Simulation summary

| formula | space group | method | remark | result |
|---|---|---|---|---|
| triclinic HgCd5S2Se4 | P1 | PET-OMAD-S (machine-learned potential) | - | unit-cell volume 324.6 Å³; number of formula units Z 1 |
| cubic Pd4YMg | F-43m | PET-OMat-S (machine-learned potential) | - | unit-cell volume (Z = 4) 433.5 Å³ |
| BaZnAl2 | R-3m | r2SCAN meta-GGA | - | unit-cell volume (hexagonal axes, 12 atoms) 314.0 Å³ |
| rhombohedral AgSbSe2 | R-3m | HSEsol | - | unit-cell volume (hexagonal axes, Z = 3) 275.3 Å³ |
| tetragonal Al2La4O | I4/mmm | HSE06 hybrid DFT | - | unit-cell volume (14 atoms) 403.7 Å³; volume per atom 28.84 Å³ |
| trigonal RuRb2F6 | P-3m1 | r2SCAN meta-GGA | - | unit-cell volume (Z = 1) 145.7 Å³ |
| cubic VN | Fm-3m | r2SCAN meta-GGA | - | unit-cell volume 68.90 Å³; number of formula units Z 4 |
| Ni4TiSnO8 | F-43m | rigid-ion Morse (force field) | not the ground state | unit-cell volume (56 atoms) 614.6 Å³ |
| monoclinic Sn4Cu3Au | C2/m | r2SCAN meta-GGA | - | unit-cell volume 314.9 Å³; number of atoms in the cell 16; volume per atom 19.68 Å³ |
| trigonal Nb2Fe2Hg2O9 | P-3c1 | PBE+U | - | unit-cell volume 423.3 Å³; number of atoms in the cell 30; volume per atom 14.11 Å³ |
| tetragonal Ru2PrGe2 | I4/mmm | DFT (PBE) | - | unit-cell volume (10 atoms) 187.8 Å³; volume per atom 18.78 Å³ |
| monoclinic Ni3GeSi2 | Pm | SevenNet-0 (machine-learned potential) | - | unit-cell volume (Z = 2) 147.2 Å³ |
| monoclinic TiBr3Cl | C2 | DFT-LDA | - | unit-cell volume (Z = 4) 517.8 Å³ |
| BiGaO3 | Cm | r2SCAN meta-GGA | - | unit-cell volume (10 atoms) 130.2 Å³; volume per atom 13.02 Å³ |
| tetragonal Cu4PdY5 | P4/mmm | PET-OMAD-S (machine-learned potential) | - | unit-cell volume (10 atoms) 202.2 Å³ |
| LiSn2As2 | R-3m | r2SCAN meta-GGA | - | unit-cell volume (hexagonal axes) 356.6 Å³; number of formula units Z 3 |